First-principles data

Calculations on hexagonal Hf4Zr6Ga3Sb3 (hafnium zirconium gallium antimonide) in No. 189 with r²SCAN yield a unit cell volume of 336.3 Å³, a number of atoms in the cell of 16 and a volume per atom of 21.02 Å³.
With optB86b-vdW, we obtain for monoclinic ZrWS4 (zirconium tungsten sulfide) in No. 8 a unit cell volume of 235.8 Å³ and a number of formula units Z of 2.
Calculations on orthorhombic As2 Te1 Zr2 in No. 71 with r2SCAN+rVV10 yield a cell volume V of 447.4 Å³ and a number of formula units Z of 4.
With r²SCAN, we obtain for rhombohedral F6 Ge1 Pd1 in No. 148 a volume of the unit cell (hexagonal axes) of 299.5 Å³, a number of formula units Z of 3 and a volume per atom of 12.48 Å³.
With MACE-MPA-0 (machine-learned potential), we obtain for orthorhombic Ba3SrAu2O (barium strontium gold oxide) in No. 71 a conventional cell volume (14 atoms) of 466.4 Å³.
Calculations on orthorhombic Ge1 O3 Sn1 in No. 38 with PBE yield a unit cell volume (Z = 2) of 139.0 Å³.
With r²SCAN, we obtain for tetragonal intermetallic Sr2Ag3Zn4Sn in No. 115 a volume of the conventional unit cell (10 atoms) of 221.3 Å³ and a volume per atom of 22.13 Å³.
Calculations on triclinic PrBi7In8O24 (praseodymium bismuth indium oxide) in No. 1 with r2SCANh yield a conventional cell volume of 557.6 Å³ and a number of atoms in the cell of 40.
Calculations on Cs4V5O12 in P-3m1 with PBE+U yield a unit cell volume (Z = 1) of 308.9 Å³.
With r²SCAN, we obtain for rhombohedral Mg4 N8 Si1 Sn3 in No. 160 a cell volume V (hexagonal axes) of 633.1 Å³ and a number of atoms in the cell of 48.
Calculations on LiMgPdSn in F-43m with optB88-vdW yield a unit cell volume (Z = 4) of 279.2 Å³ and a volume per atom of 17.45 Å³.
Calculations on PbFCl-type lanthanum oxychloride with RPBE yield a volume of the conventional unit cell of 125.2 Å³ and a number of atoms in the cell of 6.
With PBEsol, we obtain for tetragonal Ba1 Ca1 Fe1 O6 Sr1 in No. 131 a unit cell volume (20 atoms) of 264.2 Å³.
With MACE-MPA-0 (machine-learned potential), we obtain for orthorhombic Cs1 O1 Se1 Ti1 in No. 25 (remark: doubtful: it relaxed to a cell whose proportions differ from the given one's by over 8%) a unit cell volume of 113.6 Å³ and a number of formula units Z of 1.
With r²SCAN, we obtain for tetragonal intermetallic VWPt14 in No. 123 a unit-cell volume of 242.4 Å³, a number of formula units Z of 1 and a volume per atom of 15.15 Å³.
Calculations on hexagonal tantalum nitride (TaN) in No. 189 with PBEsol yield a unit cell volume of 67.28 Å³ and a number of formula units Z of 3.